We ran r2SCAN on YPt2Cu in P4/mmm, #123 and found that its average Y Bader charge is 1.76 e, its average Pt Bader charge is -0.92 e and its average Cu Bader charge is 0.08 e.